formula & symmetry & functional & result \\
\hline
1T-niobium disulfide & - & optB86b-vdW & volume of the conventional unit cell 57.06 Å³; number of formula units Z 1 \\
orthorhombic Ti$_{3}$VC$_{4}$ & #65 & HISS & unit cell volume (Z = 2) 151.9 Å³ \\
HfTiZr2Ni2Si6 & Cm & r2SCAN meta-GGA & cell volume V 375.0 Å³; number of atoms in the cell 24 \\
orthorhombic Ru$_{2}$GdB$_{2}$ & #70 & PBE+U & cell volume V (Z = 8) 584.0 Å³ \\
Na2InSbBr6 & R3 & MACE-MPA-0 (machine-learned potential) & conventional cell volume (hexagonal axes) 1056 Å³; number of atoms in the cell 30 \\
orthorhombic CuPt$_{5}$RuNi$_{5}$ & #47 & r2SCAN meta-GGA & unit cell volume (12 atoms) 157.3 Å³; volume per atom 13.11 Å³ \\
tetragonal Ni$_{4}$Sc$_{3}$Sb$_{4}$ & #121 & GGA-PBE & unit cell volume (22 atoms) 448.1 Å³ \\
strontianite (strontium carbonate) & #62 & HSE06 hybrid DFT & unit cell volume 262.6 Å³; number of formula units Z 4 \\